DFT results

r²SCAN run on ordered In0.5Ga0.5As, interstitial Be diffusion, ordered zinc-blende, 2+ charge state finished: ΔEm for migration in the (0 0 1) plane = 0.95 eV
r²SCAN run on BAs (space group F-43m), Ca migration by the interstitial mechanism, zinc-blende, charge +2 finished: migration barrier in all three dimensions = 2.30 eV
r²SCAN run on OZn, interstitial Sn diffusion, wurtzite, 4+ charge state (remark: r2SCAN's barrier changed by +0.32 eV from the smaller supercell to the larger, so it may not be converged in the cell's size; In r2SCAN another form that isn't compact lies up to 0.3 eV below the one that the barrier counts from; this method missed its lab check) finished: ΔEm for migration in the (0 0 1) plane = 1.64 eV
r²SCAN run on tetragonal O3SrTi (space group I4/mcm), interstitial Ga diffusion, tetragonal, 3+ charge state finished: migration barrier in all three dimensions = 0.33 eV